Q: What does DFT-r2SCAN give for GdCuF$_6$ (R-3m)?
A: The volume of the unit cell (hexagonal axes, 24 atoms) is 267.9 Å³.

Task: estimate the PBE+D3 result for Al5GaN4AsP (P3).
Answer: volume of the conventional unit cell 166.3 Å³, number of atoms in the cell 12 and volume per atom 13.86 Å³

Task: estimate the DFT-r2SCAN result for sederholmite (NiSe).
Answer: unit-cell volume (Z = 2) 60.78 Å³ and volume per atom 15.20 Å³

Task: estimate the DFT-r2SCAN result for RbPb$_2$Br$_5$ (I4/mcm).
Answer: volume of the conventional unit cell (32 atoms) 1068 Å³

Q: What does r2SCAN+rVV10 give for Cd$_3$Pt(OH)$_6$F$_2$ (C2/m)?
A: The volume of the conventional unit cell is 446.0 Å³ and the number of formula units Z is 2.

Task: estimate the DFT-r2SCAN result for LiNi$_2$Si (Fm-3m).
Answer: volume of the unit cell (Z = 4) 165.2 Å³ and volume per atom 10.32 Å³

Q: What does DFT-r2SCAN give for SmScP$_2$ (R-3m)?
A: The unit cell volume (hexagonal axes, 12 atoms) is 259.2 Å³.

Task: estimate the DFT-r2SCAN result for TlCrS$_2$ (R3m).
Answer: volume of the conventional unit cell (hexagonal axes, 12 atoms) 248.8 Å³ and volume per atom 20.73 Å³